Simulation summary

* CaLaPrZn (space group I4/mmm): PBEsol+U (remark: another spin order may be lower) net moment 2.97 μB/formula unit
* Mg₂Ti₃Nb₄N₉ (space group Fm-3m): r2SCAN meta-GGA magnetic moment 0.00 μB per formula unit